Computed values

We ran r2SCAN+rVV10 on Ruddlesden–Popper Cs$_2$SnI$_2$Cl$_2$ and found that its electron DOS mass m$_{de}$ is 0.76 m₀, its conduction band effective density of states N$_c$ at 300 K is 1.6e+19 per cm³, its CB1–CB2 separation is 0.00 eV, its hole effective mass is 0.28 m₀, its hole density-of-states effective mass is 0.85 m₀ and its effective density of states at the valence band edge at 300 K is 2e+19 per cm³.
When Co$_5$Ni$_3$Al$_{18}$ in Cm is calculated with r2SCAN, the 3d-projected local density of states at the Fermi level per eV per cobalt atom is 0.35, the 3d-projected local density of states at the Fermi level per eV per nickel atom is 0.16 and the 3p-projected local density of states at the Fermi level per eV per aluminum atom is 0.11.